LiIn2S3I (space group Cm) was studied in r2SCAN+rVV10 shifted to the HSE06 gap, where its calculated onset above band gap equals 0.36 eV, its onset of direct absorption at 10 per μm equals 3.62 eV, its direct absorption at 589 nm equals 0.00 per μm and its efficiency of an ideal solar cell 0.5 μm thick by direct absorption equals 11.2 %.